Calculated properties

Task: estimate the optB86b-vdW result for Ir2La4Se in R-3m.
Answer: calculated energy gap 0.0 eV

Task: estimate the DFT-r2SCAN result for InZn2PN4 in Pmn2_1.
Answer: rms displacement of N along one axis at 0 K 4.9 pm, rms displacement of N along one axis at room temperature 6.5 pm, rms displacement of P along one axis at 0 K 3.7 pm, rms displacement of P along one axis at room temperature 5.2 pm, rms displacement of Zn along one axis at 0 K 4.0 pm and rms displacement of Zn along one axis at room temperature 7.0 pm

Task: estimate the the study of a defect (r2SCAN+rVV10, against HSE06's band edges, with one trapped carrier's self-interaction removed) result for beryllium substituting for aluminum (Be_Al) in thiogallate-type Al2CdSe4.
Answer: defect formation energy E_f (EF at midgap, most favorable chemical potentials) 0.44 eV

Task: estimate the r2SCAN+rVV10 result for V2TaTe6 in C2/m.
Answer: magnetic moment at the Ta site 0.14 μ_B and magnetic moment at the V site 1.78 μ_B

Q: What does DFT-r2SCAN give for Sn2RuNiNb2 in I-42d?
A: The energy offset between the first and second valence bands is 0.40 eV.

Task: estimate the r2SCAN+U result for VTaHfO6 in P4_2nm.
Answer: bulk elastic modulus 228 GPa

Q: What does DFT-r2SCAN give for Rh2Eu3B2N3 in I4/mmm?
A: The Im ε_inter at ħω = 0.5 eV is 31, the Im ε_inter at ħω = 0.75 eV is 19, the Im ε_inter at ħω = 1 eV is 12, the Im ε_inter at ħω = 1.25 eV is 10, the Im ε_inter at ħω = 1.5 eV is 11 and the Im ε_inter at ħω = 2 eV is 11.

Task: estimate the r2SCAN+rVV10 with HSE06 band edges result for I41/amd YSi2(001) on Fdd2 Sr3As4(110) (remark: this method failed a lab check: a barrier's change between two metals on one substrate).
Answer: Schottky barrier Φn 0.41 eV and Schottky barrier Φp 0.72 eV

Q: What does rev-vdW-DF2 give for Zn3ZrTi2 in P4/mmm (keeping the Ti2NbZn3 lattice)?
A: The density of electronic states g(E) within roughly 0.2 eV on either side of the Fermi level is 0.930 states/eV per atom.

Task: estimate the DFT-r2SCAN result for Ga2Zn4Sr3 in C2/m.
Answer: Fermi-level density of states 0.58 per eV per atom

Q: What does DFT-r2SCAN give for Pt2LaGe in Cmcm?
A: The stiffness matrix element C44 is 37.2 GPa, the stiffness matrix element C55 is 1.9 GPa and the stiffness matrix element C66 is 24.6 GPa.

Task: estimate the CHGNet 0.3.0 (machine-learned potential) result for WO3 in P-42_1m (strained +4.5% in shear between [110] and [001]).
Answer: ΔE vs. the undeformed cell 4.292 meV/atom and shear component of the stress tensor 2.084 GPa

Q: What does r2SCAN+rVV10 give for Sc5PS4 in Immm?
A: The atomic volume is 18 Å³/atom.

Q: What does DFT-r2SCAN give for PdRh2CoLa6 in R3?
A: The shear modulus μ is 13.2 GPa, the Young's modulus E is 35.8 GPa, the lateral contraction ratio ν is 0.36, the calculated density is 6.85 g/cm^3, the K is 41.9 GPa and the universal anisotropy index (5G_V/GR + KV/KR − 6) is 0.36.

Task: estimate the HSE06 + SOC result for holes in huntite CaMg3C4O12 (remark: The holes are so heavy that they may hop rather than move in bands, which the calculation assumes).
Answer: peak relaxation-time-normalized power factor at room temperature 1.3 ×10¹⁰ W/(m K² s), peak relaxation-time-normalized power factor at 600 K 0.75 ×10¹⁰ W/(m K² s) and peak relaxation-time-normalized power factor at 900 K 1.3 ×10¹⁰ W/(m K² s)

Q: What does r2SCAN+rVV10 give for Sb2SiSe5 in C2/m?
A: The calculated direct band gap is 0.69 eV.

Task: estimate the r2SCAN+rVV10 result for a self-trapped hole in CsAsSe2 in Pbca (remark: no self-trapped carrier was found).
Answer: polaron self-trapping energy 0.00 eV

Task: estimate the r2SCAN+U result for Np3PbRb4O12 in Im-3m.
Answer: distance to the convex hull 0.0 meV/atom and calculated density 7.26 g/cm^3

Q: What does r2SCAN+rVV10 give for an YGe(010)/bcc W(111) junction?
A: The work of separation W_sep is 3.40 J m⁻², the closest atomic contact across the interface is 2.58 Å and the contact potential difference (CPD) is -1.64 eV.

Task: estimate the DFT-r2SCAN result for Yb2Si2O7 in C2/m (T/K = 600).
Answer: frequency ω at which the normalized cumulative κL reaches 50% 58 cm⁻¹ and frequency ω at which the normalized cumulative κL reaches 90% 336 cm⁻¹

Task: estimate the DFT-r2SCAN result for K4ReO4 in C2/m.
Answer: distance to the convex hull 32 meV/atom, E_coh per atom 4.09 eV atom⁻¹, calculated density 3.85 g/cm^3 and E_form (SOC) -1.604 eV atom⁻¹

Task: estimate the DFT-HSE06 result for Nb3LiO8 in P2_1/c.
Answer: ε∞ 4.73, wavenumber of the lowest optical phonon at the Γ point 62 cm⁻¹ and highest Γ-point phonon frequency including LO–TO splitting 936 cm⁻¹

Task: estimate the MN15-L result for InCoMn2N in P4/mmm (remark: doubtful).
Answer: density of electronic states g(E) within roughly 0.2 eV on either side of the Fermi level 0.701 states/eV per atom, degree of spin polarisation around EF 19.91 % and largest local spin magnetic moment μ_spin 3.468 μ_B

Q: What does r2SCAN+rVV10 give for 62.5Si3N4–37.5AlN glass (mol%) (remark: a learned potential made the glass)?
A: The ε∞ is 4.19 and the static relative permittivity is 9.13.

Task: estimate the DFT-r2SCAN result for Ti5NaSe8 in C2/m.
Answer: relative change in magnetic moment per unit volumetric strain, (dM/M)/(dV/V) 1.26 and K 51.0 GPa

Task: estimate the DFT-r2SCAN result for Ca4IrCu in C2/c.
Answer: minimum Ca–Ir interatomic distance 2.88 Å and minimum Ca–Cu interatomic distance 2.99 Å

Task: estimate the r2SCAN+U result for cubic CoKF3.
Answer: minimum Co–F interatomic distance 2.03 Å and minimum K–F interatomic distance 2.87 Å

Task: estimate the DFT-r2SCAN result for Ca2InOsO6 in P21/c.
Answer: unsigned quadrupole coupling constant (QCC) of In 45.9 MHz and highest NQR transition frequency for In 7.46 MHz

Task: estimate the DFT-r2SCAN result for PtCoV2 in P4/mmm.
Answer: DOS(EF) (with SOC) 0.82 per eV per atom and atomisation energy per atom including spin-orbit effects 5.10 eV atom⁻¹

Q: What does r2SCAN+U give for EuCo2As2O8 in R-3?
A: The average Bader charge of Eu is 1.71 e, the average Bader charge of Co is 1.44 e, the average Bader charge of As is 2.76 e and the average Bader charge of O is -1.26 e.

Task: estimate the r2SCAN+rVV10 result for C6H4CaN2O5 in P2_1/c.
Answer: effective mass of electrons 2.90 m_0

Task: estimate the DFT-r2SCAN result for Pt2PdLa2 in Immm.
Answer: atomic volume 23 Å³/atom